First-principles data

Compound & Symmetry & Functional & n-type doping limit below the conduction band minimum [eV] & p-type Fermi-level pinning energy above the valence-band maximum [eV] \\
\hline
LiGeSbTe$_3$ & P3m1 & the study of doping limits (r2SCAN, against HSE06's band edges) & 1.074 & 0.32 \\
Ca3GaN3 & P63/m & the study of doping limits (r2SCAN, against HSE06's band edges) & -1.15 & 0.85 \\
CuInSnSe$_4$ & I$\bar{4}$ & the study of doping limits (r2SCAN, against HSE06's band edges) & 0.197 & 0.41 \\
Zn4SeS3 & R3m & the study of doping limits (r2SCAN+rVV10, against HSE06's band edges) & 0.17 & -0.59 \\
CaAl$_2$As$_2$O$_7$ & R32 & the study of doping limits (r2SCAN, against HSE06's band edges) & 1.66 & 1.16 \\